r2SCAN gives UTe₇O₂₄ (space group R3̄) a volume of the unit cell (hexagonal axes, 96 atoms) of 1153 Å³ and a volume per atom of 12.01 Å³.